Simulation summary

Task: estimate the DFT-r2SCAN result for hexagonal AuTiZn in P-6m2, No. 187.
Answer: conventional cell volume 48.36 Å³ and number of formula units Z 1

Q: What does DFT-r2SCAN give for Al2AsP in R3m?
A: The cell volume (hexagonal axes) is 520.5 Å³, the number of formula units Z is 6 and the volume per atom is 21.69 Å³.

Q: What does DFT (LDA) give for CuInSnTe4 in I-4?
A: The volume of the unit cell is 440.1 Å³ and the number of atoms in the cell is 14.

Task: estimate the r2SCAN+D3(BJ) result for orthorhombic AgCNO in Cmcm, No. 63.
Answer: unit cell volume (16 atoms) 231.2 Å³

Q: What does optB88-vdW give for Hf2SiGe in Amm2?
A: The volume of the conventional unit cell is 143.0 Å³, the number of formula units Z is 2 and the volume per atom is 17.88 Å³.

Q: What does DFT-PBEsol give for tetragonal N4Sc6Si in I4/mmm, No. 139?
A: The unit cell volume (22 atoms) is 290.8 Å³.

Task: estimate the DFT-r2SCAN result for monoclinic BiO6Ru2Sc in C2/m, No. 12.
Answer: unit cell volume 235.5 Å³ and number of atoms in the cell 20

Task: estimate the DFT-PBE result for tetragonal ordered Cd0.5Hg0.5Te in P-4m2, No. 115.
Answer: volume of the unit cell (4 atoms) 148.4 Å³

Task: estimate the DFT-HSE06 result for rhombohedral CaCdO6Sn2 in R3, No. 146.
Answer: unit cell volume (hexagonal axes) 390.9 Å³ and number of atoms in the cell 30

Q: What does DFT-r2SCAN give for tetragonal SnTeY2 in P4/mmm, No. 123?
A: The volume of the conventional unit cell (4 atoms) is 119.4 Å³.

Q: What does DFT-r2SCAN give for NaCl-type SSn?
A: The cell volume (8 atoms) is 195.7 Å³.

Q: What does DFT-r2SCAN give for wurtzite HgTe?
A: The cell volume is 142.5 Å³, the number of atoms in the cell is 4 and the volume per atom is 35.63 Å³.

Task: estimate the DFT-r2SCAN result for Ba2ErPuO6 in C2/m.
Answer: unit cell volume 321.2 Å³ and number of atoms in the cell 20

Task: estimate the DFT-PBEsol result for tetragonal SbTaZn2 in I-4m2, No. 119.
Answer: unit cell volume (Z = 2) 133.3 Å³ and volume per atom 16.66 Å³

Q: What does PET-MAD-S 1.6 (machine-learned potential) give for rhombohedral BaCdF4 in R-3m, No. 166?
A: The conventional cell volume (hexagonal axes, 18 atoms) is 292.0 Å³ and the volume per atom is 16.22 Å³.

Q: What does DFT-PBEsol give for cubic GaHfInY in F-43m, No. 216?
A: The unit cell volume (Z = 4) is 344.9 Å³.